Simulation summary

formula & symmetry & method & remark & result \\
\hline
Si3As4 & P-43m & r2SCAN & - & E_above_hull 68 meV atom⁻¹; cohesive energy E_c 3.69 eV per atom; density 4.22 g/cc \\
C₆H₄N₂O₂S₃ & P2₁/c, No. 14 & r2SCAN+rVV10 & - & E_above_hull 347 meV atom⁻¹; cohesive energy E_c 4.77 eV per atom; density 1.83 g/cc \\
Tl2PaCl6 & P21/c & r2SCAN+rVV10 & - & E_above_hull 0.0 meV atom⁻¹; cohesive energy E_c 4.01 eV per atom; density 5.20 g/cc; ΔE_f with SOC -1.802 eV per atom \\
Rb₃Ti₂Br₉ & Cmc2₁, No. 36 & r2SCAN+U+rVV10 & - & E_above_hull 0.0 meV atom⁻¹; density 4.02 g/cc \\
BiMn₃O₈ & P4₃32, No. 212 & r2SCAN+U & - & E_above_hull 123 meV atom⁻¹; density 5.48 g/cc; ΔE_f with SOC -1.532 eV per atom \\
BaNd2Ti3O10 & Cmcm & r2SCAN & 4f levels left out & E_above_hull 9 meV atom⁻¹; density 5.78 g/cc \\
C₈H₁₈N₂O₄ & C2/m, No. 12 & r2SCAN+rVV10 & - & E_above_hull 95 meV atom⁻¹; cohesive energy E_c 4.34 eV per atom; density 1.36 g/cc \\
Tl₃La₂AcTe₆ & C2/m, No. 12 & r2SCAN+rVV10 & - & E_above_hull 10 meV atom⁻¹; cohesive energy E_c 4.19 eV per atom; density 6.83 g/cc; ΔE_f with SOC -1.283 eV per atom \\
DyGaO₃ & Pnma, No. 62 & r2SCAN & 4f levels left out & E_above_hull 25 meV atom⁻¹; density 8.51 g/cc \\
Fr₃FeF₆ & Fm3̄m, No. 225 & r2SCAN+U & - & E_above_hull 0.0 meV atom⁻¹; density 6.22 g/cc; ΔE_f with SOC -2.864 eV per atom \\
CuTcO₄Br & C2/m, No. 12 & r2SCAN+U & - & E_above_hull 75 meV atom⁻¹; density 4.20 g/cc \\
LiFeGeO₄ & Imma, No. 74 & r2SCAN+U & - & E_above_hull 20 meV atom⁻¹; density 4.65 g/cc \\
K₃NaHf₂O₆ & C2/m, No. 12 & r2SCAN & - & E_above_hull 0.0 meV atom⁻¹; cohesive energy E_c 5.56 eV per atom; density 5.72 g/cc; ΔE_f with SOC -2.778 eV per atom \\
LiLa2OsO6 & P21/c & r2SCAN & - & E_above_hull 0.0 meV atom⁻¹; cohesive energy E_c 6.18 eV per atom; density 7.63 g/cc; ΔE_f with SOC -2.718 eV per atom \\
Ca₃Mo₂Si₃O₁₂ & Ia3̄d, No. 230 & r2SCAN+U & - & E_above_hull 0.0 meV atom⁻¹; density 4.21 g/cc \\
AmGe(PO4)2 & C2/m & r2SCAN & - & E_above_hull 89 meV atom⁻¹; cohesive energy E_c 5.41 eV per atom; density 5.66 g/cc; ΔE_f with SOC -2.413 eV per atom \\